First-principles data

## AgSnO₅As (#15), As on the Sn site
r2SCAN with HSE06 band edges results
remark: further charges may be stable
(+/−) level relative to the valence band maximum: 1.91 eV
(+/−) level's depth below the conduction band minimum: 0.39 eV

## Li₈N₂Te (#109), S substitutional on N
r2SCAN with HSE06 band edges results
remark: further charges may be stable
(+/0) level relative to the valence band maximum: 3.36 eV
(+/0) level's depth below the conduction band minimum: 0.03 eV

## zinc antimonate (ZnSb₂O₆) (#136), Cl substitutional on O, site 4f at 0.31 0.31 0
HSE06 hybrid DFT results
(+/0) level relative to the valence band maximum: 2.74 eV
(+/0) level's depth below the conduction band minimum: 0.03 eV

## CaMgSe₂ (calcium magnesium selenide) (#166), missing Se atom
r2SCAN with HSE06 band edges results
remark: further charges may be stable
(2+/+) level relative to the valence band maximum: 1.69 eV
(2+/+) level's depth below the conduction band minimum: 1.67 eV
(+/0) level relative to the valence band maximum: 2.38 eV
(+/0) level's depth below the conduction band minimum: 0.98 eV

## Ge₂SiS₄ (#14), S on the Si site
r2SCAN+rVV10 with HSE06 band edges results
(2+/0) level relative to the valence band maximum: 0.86 eV
(2+/0) level's depth below the conduction band minimum: 2.18 eV
(−/2−) level relative to the valence band maximum: 1.68 eV
(−/2−) level's depth below the conduction band minimum: 1.36 eV

## Cu₄KAsS₄ (#4), F substitutional on S, site 2a at 0.34 0.44 0.95
HSE06 hybrid DFT results
(+/0) level relative to the valence band maximum: 0.89 eV
(+/0) level's depth below the conduction band minimum: 1.35 eV
(0/−) level relative to the valence band maximum: 1.17 eV
(0/−) level's depth below the conduction band minimum: 1.08 eV

## monoclinic hafnium dioxide, Si–F complex (Si_Hf–Fᵢ)
PBE0 results
remark: Si_Hf–F_i(+2) can rearrange into a lower defect; the host may rearrange around Si_Hf–F_i(0); Si_Hf–F_i can rearrange into a lower defect; the host may rearrange around Si_Hf–F_i(+2)
(2+/0) level relative to the valence band maximum: 0.70 eV

## In2MoO6 (P42/mnm), interstitial Mo
HSE06 hybrid DFT results
(6+/5+) level relative to the valence band maximum: 1.73 eV
(6+/5+) level's depth below the conduction band minimum: 0.59 eV